| Crystal | Symmetry | Method | Remark | Result |
|---|---|---|---|---|
| Tl3Pr2PmS6 | C2/m | r2SCAN+rVV10 shifted to the HSE06 gap | - | long-wavelength refractive index 2.58; optical dielectric constant 6.66; index of refraction n for 589 nm light 2.77; birefringence in the long-wavelength limit 0.023; Δn(589 nm) 0.031; optical absorption edge at 1 μm⁻¹ (direct transitions only) 2.95 eV |
| V$_3$Zr gate electrode on a-SiO$_2$ | - | r2SCAN with HSE06 band edges | a learned potential made the glass; doubtful | p-type Schottky barrier 5.493 eV |